monoclinic Ta5ZrC5 (C2/m) / r2SCAN / modulus of elasticity in shear: 179 GPa / Young's modulus: 445 GPa
triclinic C14H8Cd3N10S6 (P-1) / r²SCAN+rVV10 / modulus of elasticity in shear: 6.3 GPa / Young's modulus: 16.7 GPa / transverse contraction ratio: 0.32 / crystallographic density Dx: 2.32 g cm⁻³ / hydrostatic bulk modulus: 14.9 GPa / elastic anisotropy (universal index): 2.5
Ti3NbZn8 (P3m1) / r2SCAN / modulus of elasticity in shear: 79.9 GPa / Young's modulus: 198 GPa / transverse contraction ratio: 0.24 / crystallographic density Dx: 7.12 g cm⁻³ / hydrostatic bulk modulus: 127 GPa / elastic anisotropy (universal index): 0.01
La2Rh4GeSi3 (P-4m2) / r2SCAN / modulus of elasticity in shear: 58.1 GPa / Young's modulus: 154 GPa / transverse contraction ratio: 0.33 / crystallographic density Dx: 7.90 g cm⁻³ / hydrostatic bulk modulus: 150 GPa / elastic anisotropy (universal index): 0.09
Ti4TaC4 (I4/m) / r2SCAN / modulus of elasticity in shear: 160 GPa / Young's modulus: 389 GPa / transverse contraction ratio: 0.21 / crystallographic density Dx: 6.78 g cm⁻³ / hydrostatic bulk modulus: 227 GPa / elastic anisotropy (universal index): 0.09
tetragonal Ag4ScCa3 (P4/mmm) / r2SCAN / modulus of elasticity in shear: 19.1 GPa / Young's modulus: 50.7 GPa / transverse contraction ratio: 0.32 / crystallographic density Dx: 5.25 g cm⁻³ / hydrostatic bulk modulus: 48.1 GPa / elastic anisotropy (universal index): 0.19
triclinic CoCaP2O7 (P-1) / r²SCAN+U / modulus of elasticity in shear: 41.7 GPa / Young's modulus: 106 GPa / transverse contraction ratio: 0.27 / crystallographic density Dx: 3.60 g cm⁻³ / hydrostatic bulk modulus: 70.4 GPa / elastic anisotropy (universal index): 1.9
triclinic C16H8Cl3Cu2N4S4Se4 (P-1) / r²SCAN+rVV10 / modulus of elasticity in shear: 7.1 GPa / Young's modulus: 18.8 GPa / transverse contraction ratio: 0.33 / crystallographic density Dx: 2.66 g cm⁻³ / hydrostatic bulk modulus: 17.4 GPa / elastic anisotropy (universal index): 3.3
rhombohedral Rh4FeSi2 (R-3m) / r2SCAN / modulus of elasticity in shear: 95.0 GPa / Young's modulus: 250 GPa / transverse contraction ratio: 0.32 / crystallographic density Dx: 9.11 g cm⁻³ / hydrostatic bulk modulus: 227 GPa / elastic anisotropy (universal index): 0.16
monoclinic NbInSr2O6 (P21/c) / r2SCAN / modulus of elasticity in shear: 78.4 GPa / Young's modulus: 202 GPa / transverse contraction ratio: 0.29 / crystallographic density Dx: 5.92 g cm⁻³ / hydrostatic bulk modulus: 159 GPa / elastic anisotropy (universal index): 0.03
tetragonal W4TaGe2Si8 (I4/mmm) / r2SCAN / modulus of elasticity in shear: 184 GPa / Young's modulus: 431 GPa / transverse contraction ratio: 0.17 / crystallographic density Dx: 10.2 g cm⁻³ / hydrostatic bulk modulus: 216 GPa / elastic anisotropy (universal index): 0.22
hexagonal AuAgSr2Sb2 (P-6m2) / r²SCAN+rVV10 / modulus of elasticity in shear: 32.3 GPa / Young's modulus: 80.7 GPa / transverse contraction ratio: 0.25 / crystallographic density Dx: 7.19 g cm⁻³ / hydrostatic bulk modulus: 48.5 GPa / elastic anisotropy (universal index): 0.52
rhombohedral ZrSrP2 (R-3m) / r2SCAN / modulus of elasticity in shear: 55 GPa / Young's modulus: 134 GPa
NaPd4Zn8 (I4/mmm) / r2SCAN / modulus of elasticity in shear: 40 GPa / Young's modulus: 104 GPa
trigonal Nb2HfC3 (P-3m1) / r2SCAN / modulus of elasticity in shear: 212 GPa / Young's modulus: 511 GPa / transverse contraction ratio: 0.21 / crystallographic density Dx: 9.52 g cm⁻³ / hydrostatic bulk modulus: 289 GPa / elastic anisotropy (universal index): 0.10
tetragonal GaCu2BS4 (I-4) / r2SCAN / modulus of elasticity in shear: 50 GPa / Young's modulus: 129 GPa
hexagonal PtSrSi (P-6m2) / r2SCAN / modulus of elasticity in shear: 26 GPa / Young's modulus: 72 GPa
hexagonal GaZr2 (P-62m) / r2SCAN / modulus of elasticity in shear: 57.0 GPa / Young's modulus: 146 GPa / transverse contraction ratio: 0.28 / crystallographic density Dx: 6.75 g cm⁻³ / hydrostatic bulk modulus: 111 GPa / elastic anisotropy (universal index): 0.18
monoclinic Pt8YP2 (C2/m) / r2SCAN / modulus of elasticity in shear: 53.8 GPa / Young's modulus: 148 GPa / transverse contraction ratio: 0.37 / crystallographic density Dx: 15.9 g cm⁻³ / hydrostatic bulk modulus: 197 GPa / elastic anisotropy (universal index): 0.30
monoclinic GaSc4Te3 (P2/c) / r²SCAN+rVV10 / modulus of elasticity in shear: 41 GPa / Young's modulus: 101 GPa
YPt4Al3 (R-3m) / r2SCAN / modulus of elasticity in shear: 68.6 GPa / Young's modulus: 178 GPa / transverse contraction ratio: 0.30 / crystallographic density Dx: 11.8 g cm⁻³ / hydrostatic bulk modulus: 142 GPa / elastic anisotropy (universal index): 0.29
Sc2MnGa8 (P4/mmm) / r2SCAN / modulus of elasticity in shear: 47.9 GPa / Young's modulus: 120 GPa / transverse contraction ratio: 0.26 / crystallographic density Dx: 6.34 g cm⁻³ / hydrostatic bulk modulus: 82.4 GPa / elastic anisotropy (universal index): 0.13
CrB-type zirconium monosilicide / r2SCAN / modulus of elasticity in shear: 98.2 GPa / Young's modulus: 242 GPa / transverse contraction ratio: 0.23 / crystallographic density Dx: 5.62 g cm⁻³ / hydrostatic bulk modulus: 149 GPa / elastic anisotropy (universal index): 0.55; vs measured: ZrSi (orthorhombic): density 5.66 g/cm³
monoclinic Mg7Pr4Ge6 (C2/m) / r2SCAN / modulus of elasticity in shear: 46.5 GPa / Young's modulus: 112 GPa / transverse contraction ratio: 0.21 / crystallographic density Dx: 4.92 g cm⁻³ / hydrostatic bulk modulus: 63.3 GPa / elastic anisotropy (universal index): 0.18